- NiPd3Ge4(012) surface [P2_1/m, monoclinic]: the study of adsorption in HSE06 (starting from r2SCAN's structures) E_ads of CO (HSE06) -0.89 eV